Computed values

formula & space group & system & theory & result \\
\hline
orthorhombic IrCoNiAl$_{3}$(010) slab & Amm2 & slab thickness = 4.1 Å & PBEsol+DMFT & electronic specific heat coefficient 19.722 mJ/(mol K²) \\
cubic Ba$_{2}$ScIrO$_{6}$ & Fm$\bar{3}$m & - & r2SCAN & energy above hull (E$_{hull}$) 0.0 meV per atom; cohesion energy 5.87 eV atom⁻¹; Fermi-level density of states 0.28 per eV per atom; bare linear specific-heat coefficient γ$_{b}$ 6.7 mJ/(mol K²); mass density 7.47 g/cm³; formation energy with SOC -2.659 eV atom⁻¹ \\
Ba2Rh3PdSn4 & P-4m2 & - & r2SCAN & energy above hull (E$_{hull}$) 31 meV per atom; cohesion energy 4.41 eV atom⁻¹; Fermi-level density of states 0.71 per eV per atom; bare linear specific-heat coefficient γ$_{b}$ 16.7 mJ/(mol K²); mass density 8.17 g/cm³; formation energy with SOC -0.652 eV atom⁻¹ \\
Y2CoAl & P4/mmm & - & r2SCAN & energy above hull (E$_{hull}$) 3 meV per atom; cohesion energy 4.45 eV atom⁻¹; Fermi-level density of states 0.38 per eV per atom; bare linear specific-heat coefficient γ$_{b}$ 3.60 mJ/(mol K²); mass density 5.03 g/cm³ \\
orthorhombic Au$_{3}$Ga$_{2}$Bi & Pmmn & - & r2SCAN & energy above hull (E$_{hull}$) 39 meV per atom; cohesion energy 3.15 eV atom⁻¹; Fermi-level density of states 0.30 per eV per atom; bare linear specific-heat coefficient γ$_{b}$ 4.20 mJ/(mol K²); mass density 12.55 g/cm³; formation energy with SOC -0.110 eV atom⁻¹ \\
Ba2VO4 & I4/mmm & - & PBEsol+DMFT & electronic specific heat coefficient 37.555 mJ/(mol K²) \\
orthorhombic CoNiIr & Imm2 & - & r2SCAN & energy above hull (E$_{hull}$) 63 meV per atom; cohesion energy 5.46 eV atom⁻¹; Fermi-level density of states 0.99 per eV per atom; bare linear specific-heat coefficient γ$_{b}$ 6.99 mJ/(mol K²); mass density 14.16 g/cm³; formation energy with SOC 0.034 eV atom⁻¹ \\
tetragonal Y$_{3}$Rh$_{2}$Sn & P4/mmm & - & r2SCAN & energy above hull (E$_{hull}$) 73 meV per atom; cohesion energy 5.23 eV atom⁻¹; Fermi-level density of states 0.43 per eV per atom; bare linear specific-heat coefficient γ$_{b}$ 6.12 mJ/(mol K²); mass density 7.38 g/cm³; formation energy with SOC -0.815 eV atom⁻¹ \\